Simulation summary

Compound & Symmetry & Functional & Remark & Result \\
\hline
La2Fe5B4 & Fmmm & r2SCAN & - & conventional cell volume 565.4 Å³; number of atoms in the cell 44 \\
Si2C3 & Imma & MACE-MPA-0 (machine-learned potential) & doubtful: it relaxed to a cell whose proportions differ from the given one's by over 8% & conventional cell volume 187.8 Å³; number of atoms in the cell 20 \\
AsNiTa & #194 & MS-PBEl & - & conventional cell volume 85.94 Å³; number of atoms in the cell 6 \\
CrVWO6 & P-31c & PBE & - & conventional cell volume (Z = 2) 188.3 Å³; volume per atom 10.46 Å³ \\
CuSn2 & #15 & PET-OMAD-S (machine-learned potential) & doubtful & conventional cell volume (Z = 4) 258.8 Å³ \\
CuAu-ordered GaAs0.5Sb0.5 & #115 & PBE+D3(BJ) & - & conventional cell volume 104.9 Å³; number of atoms in the cell 4 \\
CdNa2Sb2Yb & #26 & r²SCAN+rVV10 & - & conventional cell volume (12 atoms) 324.1 Å³ \\
AlAu3PSb & #11 & PET-MAD-S 1.6 (machine-learned potential) & - & conventional cell volume 231.5 Å³; number of atoms in the cell 12 \\
PtCuTe2 & P4/mmm & r2SCAN & - & conventional cell volume 83.95 Å³; number of formula units Z 1; volume per atom 20.99 Å³ \\
MgO12Pu3Tl2 & #2 & r²SCAN+U & - & conventional cell volume 311.2 Å³; number of atoms in the cell 18; volume per atom 17.29 Å³ \\
As2Mg4PRb & #123 & PBEsol & - & conventional cell volume 199.3 Å³; number of atoms in the cell 8 \\
B4SrTi & #191 & SOGGA & - & conventional cell volume 63.77 Å³; number of atoms in the cell 6 \\
Rh3Sc & #221 & r2SCAN & - & conventional cell volume (4 atoms) 59.12 Å³ \\
CoHfPd2Si4 & #6 & r2SCAN & - & conventional cell volume 116.9 Å³; number of atoms in the cell 8 \\
AgAuMg2Sr & #42 & SCAN+rVV10 & - & conventional cell volume (Z = 4) 468.0 Å³ \\
Ta3B2 & P4/mbm & PBE & - & conventional cell volume (Z = 2) 127.2 Å³; volume per atom 12.72 Å³ \\
Cd3MnTe4 & R3m & SevenNet-l3i5 (machine-learned potential) & - & conventional cell volume (hexagonal axes) 845.8 Å³; number of atoms in the cell 24; volume per atom 35.24 Å³ \\
MnCo & P4/mmm & PET-OMat-S (machine-learned potential) & - & conventional cell volume (Z = 1) 21.34 Å³; volume per atom 10.67 Å³ \\
TaSiC2 & R3m & MACE-MPA-0 (machine-learned potential) & - & conventional cell volume (hexagonal axes, Z = 3) 148.2 Å³ \\
MoN2Nb & #44 & PBE & - & conventional cell volume (Z = 2) 84.36 Å³; volume per atom 10.54 Å³ \\
H4K2Pd & #139 & PBEsol & - & conventional cell volume 253.5 Å³; number of formula units Z 2 \\
MnSiTb & #62 & r2SCAN & - & conventional cell volume (12 atoms) 230.8 Å³ \\
La4O2Si & #166 & r2SCAN & - & conventional cell volume (hexagonal axes, 21 atoms) 507.4 Å³ \\
La2Se3 & P-3m1 & r2SCAN & - & conventional cell volume (Z = 1) 152.2 Å³ \\